At the r2SCAN+rVV10 level, CrB-type vanadium monoboride shows a total spin moment of 0.00 μB/formula unit. At the r2SCAN+rVV10 level, KHoTe4 (space group No. 125) (remark: 4f moments left out) shows a magnetic moment of 0.00 μB per formula unit. At the DFT-r2SCAN level, MgTaRh2 (space group No. 123) shows a magnetic moment of 0.00 μB/formula unit. At the DFT-PBE level, V9CoC6 (space group No. 87) shows a magnetic moment of 0.00 μB per formula unit.